{"compound": "C15H9NO4", "space_group": "P-1", "method": "r2SCAN+rVV10", "N 2p orbital occupancy per atom": 1.9, "occupied N 2p band centre relative to the VBM [eV]": -8.21}
{"compound": "NaSn2(PO4)3", "space_group": "R-3c", "system": "interstitial Sn, in the growth that favours it most", "method": "r2SCAN with HSE06 band edges", "remark": "further charges may be stable", "formation energy E_f of the defect with charge -2 for a Fermi level at the top of the valence band [eV]": 12.09}
{"compound": "CrZr3Se8", "space_group": "R-3m", "method": "r2SCAN+rVV10", "Cr 3d orbital occupancy per atom": 4.7, "band center ε_3d − EF of occupied Cr states [eV]": -1.84, "Zr 4d orbital occupancy per atom": 2.7, "Se 4p orbital occupancy per atom": 4.5, "band center ε_4p − EF of occupied Se states [eV]": -2.23}
{"compound": "LaAgP2Se6", "space_group": "P-31c", "method": "r2SCAN and r2SCAN+rVV10", "remark": "has imaginary modes", "clamped-ion dielectric permittivity ε(∞)": 6.51, "refractive index (RI)": 2.55, "Δn": 0.449, "reflectance R (hν < Eg)": 0.191, "electronic dipole polarizability [Å³ per formula unit]": 41.9, "ωLO,max [cm-1]": 451}
{"compound": "Nd3NiAlS7", "space_group": "P6_3", "method": "HSE06", "remark": "4f levels left out", "theoretical electronic band gap [eV]": 2.92}
{"compound": "MgCu2O3", "space_group": "Pmmn", "system": "substitutional Bi impurity at the Cu site (BiCu), doped with 25% bismuth", "method": "LDA", "near-Fermi-level density of states (DOS, window half-width ≈ 0.4 eV) [states/eV per atom]": 0.355}
{"compound": "Sc2Ru3Al2", "space_group": "C2/m", "method": "r2SCAN", "interband imaginary permittivity ε″ at 0.5 eV": 27, "interband imaginary permittivity ε″ at 0.75 eV": 42, "interband imaginary permittivity ε″ at 1 eV": 34, "interband imaginary permittivity ε″ at 1.25 eV": 36, "interband imaginary permittivity ε″ at 1.5 eV": 34, "interband imaginary permittivity ε″ at 2 eV": 25}
{"compound": "NaInGeO4", "space_group": "I-4", "method": "PBEsol", "frequency of the lowest Γ-point optical mode (negative values denote imaginary frequencies) [cm-1]": 129.9, "orientationally averaged electronic relative permittivity εr,∞": 3.135, "long-wavelength index of refraction (isotropic average)": 1.770, "birefringence (ne − no)": 0.075}